According to PET-OMat-S+D3(BJ) (machine-learned potential), ZnSiN2 (zinc silicon nitride) (R3m, No. 160) has a unit cell volume (hexagonal axes) of 125.9 Å³ and a number of formula units Z of 3.
At the HSE06 level, Ni4VO4(BO3) (P2/m, No. 10) shows a unit cell volume (26 atoms) of 244.4 Å³.
At the PBEsol level, CdZrF6 (cadmium hexafluorozirconate) (R-3, No. 148) (remark: doubtful) shows a unit cell volume (hexagonal axes, Z = 3) of 446.6 Å³ and a volume per atom of 18.61 Å³.
According to r2SCAN, Li2MgGe (F-43m, No. 216) has a unit cell volume of 262.4 Å³ and a number of formula units Z of 4.
At the r2SCAN level, Co2Sn2Ge (P-3m1, No. 164) shows a unit cell volume (Z = 16) of 1825 Å³ and a volume per atom of 22.81 Å³.
At the r2SCAN level, Na2LiInBr2Cl4 (P1, No. 1) shows a unit cell volume (10 atoms) of 265.4 Å³.
According to PET-MAD-S 1.6 (machine-learned potential), AgHgAsS3 (Cc) has a unit cell volume of 547.1 Å³ and a number of atoms in the cell of 24.
At the r2SCAN level, Sr2BiTaO6 (R-3, No. 148) shows a unit cell volume (hexagonal axes, Z = 3) of 446.5 Å³.